Computed values

GAM run on Sc₂ZrAlC (space group P4/mmm, No. 123) finished: volume of the unit cell = 89.72 Å³, number of atoms in the cell = 5, volume per atom = 17.94 Å³
PBE run on InGaAlP₃ (space group Imm2, No. 44) finished: conventional cell volume (Z = 2) = 272.5 Å³
r2SCAN run on LiBeAs (space group P63mc) finished: unit cell volume (6 atoms) = 80.29 Å³
PET-OMat-S (machine-learned potential) run on MnB (space group Cmcm) finished: cell volume (8 atoms) = 66.56 Å³